Simulation summary

Calculations on melilite-type Sr2CuSi2O7 with r2SCAN and HSE06 (remark: signs depend on the cell's orientation) yield a piezoelectric strain coefficient d14 of 6.0 pC/N and a piezoelectric strain coefficient d36 of -3.9 pC/N.
Calculations on BaYMgNbO6 (P1) with DFT-r2SCAN (remark: signs depend on the cell's orientation) yield a piezoelectric strain coefficient d11 of -0.5 pC/N, a piezoelectric strain coefficient d12 of -0.1 pC/N, a piezoelectric strain coefficient d13 of -0.2 pC/N, a piezoelectric strain coefficient d14 of 0.8 pC/N, a piezoelectric strain coefficient d15 of 0.7 pC/N and a piezoelectric strain coefficient d16 of -1.3 pC/N.
Calculations on NH4V(NH3)O(PO4) (P21) with r2SCAN+U+rVV10 and HSE06 (remark: signs depend on the cell's orientation) yield a piezoelectric strain coefficient d14 of 7.0 pC/N, a piezoelectric strain coefficient d16 of -7.6 pC/N, a piezoelectric strain coefficient d21 of -3.9 pC/N, a piezoelectric strain coefficient d22 of -0.2 pC/N, a piezoelectric strain coefficient d23 of 0.2 pC/N and a piezoelectric strain coefficient d25 of 0.5 pC/N.
Calculations on V6O5F19 (Cm) with r2SCAN+U+rVV10 and HSE06 (remark: signs depend on the cell's orientation) yield a piezoelectric strain coefficient d11 of -4.0 pC/N, a piezoelectric strain coefficient d12 of 8.4 pC/N, a piezoelectric strain coefficient d13 of -8.9 pC/N, a piezoelectric strain coefficient d15 of 63.6 pC/N, a piezoelectric strain coefficient d24 of -2.7 pC/N and a piezoelectric strain coefficient d26 of 0.6 pC/N.
Calculations on Mg4B6O12S (I-43m) with DFT-r2SCAN (remark: signs depend on the cell's orientation) yield a piezoelectric strain coefficient d14 of 4.6 pC/N.
Calculations on huntite-type lanthanum ferroborate with r2SCAN+U and HSE06 (remark: signs depend on the cell's orientation) yield a piezoelectric strain coefficient d11 of 13.6 pC/N and a piezoelectric strain coefficient d14 of -21.4 pC/N.
With r2SCAN+U and HSE06, we obtain for CaFeV(P2O7)2 (P1) (remark: signs depend on the cell's orientation) a piezoelectric strain coefficient d11 of -0.3 pC/N, a piezoelectric strain coefficient d12 of -2.2 pC/N, a piezoelectric strain coefficient d13 of 3.3 pC/N, a piezoelectric strain coefficient d14 of 0.9 pC/N, a piezoelectric strain coefficient d15 of -3.3 pC/N and a piezoelectric strain coefficient d16 of 5.0 pC/N.
Calculations on Ca2LaTaO6 (Pc) with DFT-r2SCAN (remark: signs depend on the cell's orientation) yield a piezoelectric strain coefficient d31 of -2.9 pC/N, a piezoelectric strain coefficient d32 of 4.6 pC/N, a piezoelectric strain coefficient d33 of -1.8 pC/N and a piezoelectric strain coefficient d35 of 8.7 pC/N.
With r2SCAN+rVV10 and r2SCAN, we obtain for MgGa2TeSe3 (P1) (remark: signs depend on the cell's orientation) a piezoelectric strain coefficient d31 of -0.5 pC/N, a piezoelectric strain coefficient d32 of 1.5 pC/N, a piezoelectric strain coefficient d33 of -1.1 pC/N, a piezoelectric strain coefficient d34 of 0.6 pC/N, a piezoelectric strain coefficient d35 of -1.9 pC/N and a piezoelectric strain coefficient d36 of 6.6 pC/N.
Calculations on Ni2(O3)(SO4) (Pmn21) with r2SCAN+U and HSE06 (remark: signs depend on the cell's orientation) yield a piezoelectric strain coefficient d15 of -40.7 pC/N, a piezoelectric strain coefficient d24 of -6.8 pC/N, a piezoelectric strain coefficient d31 of -2.1 pC/N, a piezoelectric strain coefficient d32 of 3.2 pC/N and a piezoelectric strain coefficient d33 of -3.2 pC/N.
With r2SCAN+rVV10 and r2SCAN, we obtain for KTbGeS4 (P21) (remark: signs depend on the cell's orientation) a piezoelectric strain coefficient d14 of -0.8 pC/N, a piezoelectric strain coefficient d16 of -3.9 pC/N, a piezoelectric strain coefficient d21 of 1.6 pC/N, a piezoelectric strain coefficient d22 of 4.1 pC/N, a piezoelectric strain coefficient d23 of -4.3 pC/N and a piezoelectric strain coefficient d25 of 1.2 pC/N.
Calculations on Nd3BeCrS7 (P63) with r2SCAN and HSE06 (remark: signs depend on the cell's orientation) yield a piezoelectric strain coefficient d14 of -3.1 pC/N, a piezoelectric strain coefficient d15 of 5.5 pC/N, a piezoelectric strain coefficient d31 of 4.6 pC/N and a piezoelectric strain coefficient d33 of -12.3 pC/N.
With DFT-r2SCAN, we obtain for sodium aluminum dioxide (Pna21) (remark: signs depend on the cell's orientation) a piezoelectric strain coefficient d15 of -9.1 pC/N, a piezoelectric strain coefficient d24 of -5.2 pC/N, a piezoelectric strain coefficient d31 of 0.1 pC/N, a piezoelectric strain coefficient d32 of -7.7 pC/N and a piezoelectric strain coefficient d33 of 9.4 pC/N.
With DFT-r2SCAN, we obtain for Cu2BeGeS4 (I-42m) (remark: signs depend on the cell's orientation) a piezoelectric strain coefficient d14 of -1.3 pC/N and a piezoelectric strain coefficient d36 of -0.9 pC/N.
Calculations on MgInAlS4 (I-4) with DFT-r2SCAN (remark: signs depend on the cell's orientation) yield a piezoelectric strain coefficient d14 of 8.3 pC/N, a piezoelectric strain coefficient d15 of 0.4 pC/N, a piezoelectric strain coefficient d31 of 0.1 pC/N and a piezoelectric strain coefficient d36 of 11.4 pC/N.
Calculations on AgZnInTe3 (Cm) with r2SCAN+rVV10 and r2SCAN (remark: signs depend on the cell's orientation) yield a piezoelectric strain coefficient d31 of -0.6 pC/N, a piezoelectric strain coefficient d32 of 0.7 pC/N, a piezoelectric strain coefficient d33 of -0.6 pC/N and a piezoelectric strain coefficient d35 of -1.6 pC/N.
With DFT-r2SCAN, we obtain for Cu2CdSiSe2S2 (C2) (remark: signs depend on the cell's orientation) a piezoelectric strain coefficient d34 of -4.3 pC/N and a piezoelectric strain coefficient d36 of -4.4 pC/N.
With DFT-r2SCAN, we obtain for alpha-anhydrous cadmium sulfate (remark: signs depend on the cell's orientation) a piezoelectric strain coefficient d15 of -12.0 pC/N, a piezoelectric strain coefficient d24 of -1.2 pC/N, a piezoelectric strain coefficient d31 of -20.9 pC/N, a piezoelectric strain coefficient d32 of 16.7 pC/N and a piezoelectric strain coefficient d33 of 21.6 pC/N.
Calculations on CdBeSe2 (Pna21) with DFT-r2SCAN (remark: signs depend on the cell's orientation) yield a piezoelectric strain coefficient d15 of 4.6 pC/N, a piezoelectric strain coefficient d24 of 2.6 pC/N, a piezoelectric strain coefficient d31 of 0.9 pC/N, a piezoelectric strain coefficient d32 of 1.4 pC/N and a piezoelectric strain coefficient d33 of -1.7 pC/N.
With DFT-r2SCAN, we obtain for CuAuIn2S4 (Fmm2) (remark: signs depend on the cell's orientation) a piezoelectric strain coefficient d15 of -14.6 pC/N, a piezoelectric strain coefficient d24 of 1.7 pC/N, a piezoelectric strain coefficient d31 of -0.8 pC/N, a piezoelectric strain coefficient d32 of 0.5 pC/N and a piezoelectric strain coefficient d33 of -7.7 pC/N.
With r2SCAN+rVV10 and r2SCAN, we obtain for Cd2SeS (I-42d) (remark: signs depend on the cell's orientation) a piezoelectric strain coefficient d14 of -12.0 pC/N and a piezoelectric strain coefficient d36 of -11.8 pC/N.
Calculations on ordered Hg0.5Zn0.5Te (Cm) with r2SCAN+rVV10 and r2SCAN (remark: signs depend on the cell's orientation) yield a piezoelectric strain coefficient d31 of 0.2 pC/N, a piezoelectric strain coefficient d32 of -1.5 pC/N, a piezoelectric strain coefficient d33 of 1.1 pC/N and a piezoelectric strain coefficient d35 of -2.2 pC/N.
With r2SCAN+rVV10 and r2SCAN, we obtain for Tl3PbBr5 (P212121) (remark: signs depend on the cell's orientation) a piezoelectric strain coefficient d14 of -0.1 pC/N, a piezoelectric strain coefficient d25 of 7.6 pC/N and a piezoelectric strain coefficient d36 of -0.5 pC/N.
With r2SCAN+rVV10 and r2SCAN, we obtain for ordered Mg0.25Hg0.5Cd0.25Se (I-42m) (remark: signs depend on the cell's orientation) a piezoelectric strain coefficient d14 of 17.4 pC/N and a piezoelectric strain coefficient d36 of 13.5 pC/N.
With DFT-r2SCAN, we obtain for yttrium heptatantalate (P-6c2) (remark: signs depend on the cell's orientation) a piezoelectric strain coefficient d22 of 1.7 pC/N.
Calculations on Fe2OF3 (Amm2) with r2SCAN+U and HSE06 (remark: signs depend on the cell's orientation) yield a piezoelectric strain coefficient d15 of -23.0 pC/N, a piezoelectric strain coefficient d24 of -0.9 pC/N, a piezoelectric strain coefficient d31 of -4.2 pC/N, a piezoelectric strain coefficient d32 of 2.2 pC/N and a piezoelectric strain coefficient d33 of 1.9 pC/N.
Calculations on W2OF8 (P1) with r2SCAN+U+rVV10 and HSE06 (remark: signs depend on the cell's orientation) yield a piezoelectric strain coefficient d11 of -0.5 pC/N, a piezoelectric strain coefficient d12 of 0.5 pC/N, a piezoelectric strain coefficient d13 of 0.2 pC/N, a piezoelectric strain coefficient d14 of -0.3 pC/N, a piezoelectric strain coefficient d15 of 1.1 pC/N and a piezoelectric strain coefficient d16 of 0.8 pC/N.
With r2SCAN+rVV10 and r2SCAN, we obtain for Cu4HfTe4 (I-42m) (remark: signs depend on the cell's orientation) a piezoelectric strain coefficient d14 of 0.2 pC/N and a piezoelectric strain coefficient d36 of -0.8 pC/N.